| formula | space group | system | method | remark | result |
|---|---|---|---|---|---|
| thallium formate (TlHCO2) | #52 | Cu_i defect | DD-RSH-CAM | further charges may be stable | charge-state transition level (2+/+) referenced to the VBM 2.27 eV; charge-state transition level (2+/+) under the CBM 3.55 eV; charge-state transition level (+/0) referenced to the VBM 4.43 eV; charge-state transition level (+/0) under the CBM 1.39 eV; charge-state transition level (0/−) referenced to the VBM 4.48 eV; charge-state transition level (0/−) under the CBM 1.34 eV |
| KScO2 | #166 | K_Sc defect | r²SCAN with HSE06 band edges | further charges may be stable | charge-state transition level (−/2−) referenced to the VBM 1.70 eV; charge-state transition level (−/2−) under the CBM 3.66 eV |